First-principles data

At the DFT (LDA) level, ZrAgSn (P-62m, No. 189) shows a unit-cell volume of 176.9 Å³ and a number of atoms in the cell of 9.